| crystal | symmetry | case | theory | remark | result |
|---|---|---|---|---|---|
| CrMn2C | Cmcm, orthorhombic | (110) slab, 7.6 Å thick film | DFT (r2SCAN) | doubtful | surface energy σ 1.45 J m⁻² |
| SrAg2SiSe2S2 | C2, monoclinic | - | HSE06+SOC | - | Seebeck coefficient S of the undoped material in its most conductive direction at 900 K -204 μV/K; intrinsic S at T = 900 K along the principal axis with the second-largest σ -50 μV/K; intrinsic thermopower along the third most conductive direction at 900 K -238 μV/K |
| ScCd2BiO6 | R3 | - | DFT-PBEsol | - | incompressibility 147 GPa |
| F-43m GaP(110) on P-3m1 MgAl2C2(10-11) | - | - | r²SCAN+rVV10 with HSE06 band edges | - | Ev(film) - Ev(substrate) -0.670 eV; Ec(film) - Ec(substrate) -0.983 eV |
| Zn2PN3 | Cmc21 | - | DFT (r2SCAN) | - | effective hole mass mh* along the direction of largest mass 1.97 m₀; vertical energy spacing from the valence band edge to the next band below 0.79 eV; minimum VB1–VB2 splitting over states near the VBM 0.60 eV; absolute VBM offset between spin channels 0.00 eV |
| NbRhCo4 | F-43m, cubic | neutral Co monovacancy (V_Co), 24-atom simulation cell, with respect to the elemental phases | vdW-DF2 | doubtful: it includes the strain energy of another functional's geometry | defect formation energy 0.29 eV |
| SrAl2S4 | I422, tetragonal | +1.6% isotropic strain within the (110) plane | DFT (LDA) | - | ΔE vs. the undeformed cell 3.464 meV per atom; mean in-plane stress σ∥ (positive = tensile) 1.610 GPa |
| spinel MgIn2O4 | - | (311) slab | DFT (r2SCAN) | may be polar | surface energy σ 1.50 J m⁻² |
| Ca3Pd2In3Ge | P-62m, hexagonal | (10-10) slab, 6.6 Å thick film | vdW-DF-cx | doubtful | electronic density of states near the Fermi level (within about 0.2 eV) 0.511 states/eV per atom |
| Ta2AlC | R3m, rhombohedral | using the Ta2InC cell parameters | PET-OMat-S (machine-learned potential) | - | lowest ω_opt(Γ) (< 0 if imaginary) 114.1 cm^-1 |
| AgMn(IO3)3 | P-1 | - | r²SCAN+rVV10 shifted to the HSE06 gap | - | n(0) 2.09; optical permittivity ε_opt 4.36; optical constant n at 589 nm 2.16; optical birefringence (λ → ∞) 0.099; birefringence at a wavelength of 589 nm 0.102; Abbe's number 19 |
| Sr3SnN | P-1 | - | r²SCAN+rVV10 | - | calculated Eg^dir 0.58 eV; calculated Eg (with SOC) 0.50 eV |
| ZrNb | Pmmn, orthorhombic | - | DFT (r2SCAN) | - | real dielectric function ε1(633 nm) -6.6; ε2 at 633 nm 19 |
| Mg5Te4Se | I-4 | - | hybrid DFT (HSE06) | - | calculated band-gap energy 3.28 eV |
| Ca4AsPO | I4mm, tetragonal | - | r²SCAN+SOC | - | undoped thermopower at 900 K with ∇T along a -494 μV/K; undoped c-axis Seebeck coefficient at 900 K 55 μV/K |
| MgZn3Se3Te | Amm2, orthorhombic | +3% isotropic strain within the (001) plane | DFT (r2SCAN) | - | lowest ω_opt(Γ) (< 0 if imaginary) 50.88 cm^-1; average ε∞ 6.210; direction-averaged n(0) 2.492 |